When La2MgNi4Ga3 (space group P-4m2) is calculated with DFT (r2SCAN), the shear modulus is 14.1 GPa, the Young's modulus (Y) is 40.3 GPa, the Poisson ratio is 0.43, the density ρ is 6.95 g/cc and the incompressibility K is 94.8 GPa.
When C15H16BrNO4 (space group P21) is calculated with r²SCAN+rVV10, the Br quadrupolar coupling constant CQ (absolute value) is 561 MHz and the max. NQR freq. (Br) is 281 MHz.
We ran DFT (r2SCAN) on NiSi2Th2 (space group No. 12) and found that its bulk modulus is 105 GPa.
When La2Rh3Y2 (space group No. 199) is calculated with DFT (r2SCAN), the unscreened intraband plasma energy is 2.34 eV, the lowest plasmon energy is 10.89 eV, the percentage of solar radiation absorbed by an opaque slab is 44 %, the daylight transmittance of a 10 nm film is 20 % and the mean imaginary part of the interband dielectric function from 800 to 2500 nm is 36.
We ran DFT (r2SCAN) on Al4MnY (space group No. 51) and found that its g(EF) is 0.32 per eV per atom.
We ran r²SCAN+rVV10 on Nb3SiTe6 (space group Pnma) and found that its exfoliation energy normalised by in-plane area is 23.0 meV/Å^2, its exfoliation energy is 85 meV/atom, its monolayer work function is 4.97 eV and its net magnetisation M of the isolated layer is 1 μB per formula unit.
When In10NiS10 (space group No. 55) is calculated with r²SCAN with spin–orbit coupling, the valence-band spin splitting is 0.00 meV, the spin-splitting parameter α of the valence band is 0.00 eV Å, the spin splitting of the conduction band is 0.00 meV and the spin-splitting strength α in the conduction band is 0.00 eV Å.
When Co3In2Zn (space group No. 123) is calculated with DFT (r2SCAN), the mean Bader effective charge QB of Co is -0.21 e, the mean Bader effective charge QB of Zn is 0.09 e and the mean Bader effective charge QB of In is 0.27 e.
When Ba2V2O7 (space group P-1) is calculated with r²SCAN shifted to the HSE06 gap, the index of refraction at 589 nm for light polarized 41° from the c-axis is 1.93, the real part of the refractive index at 589 nm with the electric field 42° off the b axis is 1.96 and the index of refraction at 589 nm for light polarized 49° from the c-axis is 1.99.
We ran hybrid DFT (HSE06) on the CuScSrTe3 (010) surface (space group No. 11) (t_film = 10.5 Å) and found that its calculated band gap is 1.3 eV.
We ran DFT (r2SCAN) on S3Sc4 (space group No. 65) and found that its real part of the dielectric constant at a wavelength of 633 nm is -6.9 and its Im(ε) at 633 nm is 13.
We ran PBEsol with spin–orbit coupling on Ti3TaAl2C2 (space group P3m1) and found that its resistivity ρ at 300 K is 20 uOhm cm.